Task: estimate the DFT-r2SCAN result for Li2YScO4 in P2/c.
Answer: magnetic moment 0.00 μB per atom

Task: estimate the DFT (LDA) result for tetragonal magnesium nickel silver antimonide (Mg<sub>2</sub>NiAgSb<sub>2</sub>) in P-4m2, no. 115.
Answer: density of states within about 0.4 eV of the Fermi level 0.274 states/eV per atom

Task: estimate the VASP (PBEsol with hybrid band edges) result for AlSb (dopant: Ge, doping density: 10^19/cm³, growth: 900 °C at anion share 0.5).
Answer: log10 of the holes per cm³ 18.80, log10 of the solubility per cm³ 20.15 and supersaturation -0.295 eV

Q: What does DFT-r2SCAN give for CsCl-type YZn?
A: The density is 5.65 g/cm³, the cohesive energy is 3.18 eV/atom and the states at Fermi level is 0.95 per eV per atom.

Q: What does DFT-HSE06 give for a (10-11)-cut slab of dititanium oxide (Ti<sub>2</sub>O) (approximately 11 Å thick, with Co on the outermost Ti sites)?
A: The theoretical band gap is 0.00 eV.

Task: estimate the DFT-HSE06 result for orthorhombic strontium thorium oxide (Sr<sub>6</sub>ThO<sub>8</sub>) in Cmmm, no. 65.
Answer: theoretical least direct gap 5.00 eV

Task: estimate the DFT-HSE06 result for orthorhombic barium calcium lutetium oxide (BaCaLu<sub>2</sub>O<sub>5</sub>) in Cmcm, no. 63.
Answer: theoretical least direct gap 4.82 eV, density 7.51 g/cm³ and energy above competing phases 29 meV/atom

Task: estimate the DFT-r2SCAN result for rhombohedral palladium titanium sulfide (PdTiS<sub>2</sub>) in R-3m, no. 166.
Answer: shear modulus 30 GPa and Young's modulus 80 GPa